Simulation summary

TlBiTeSe [P4/mmm] | PBE | unit cell volume 126.0 Å³ | number of atoms in the cell 4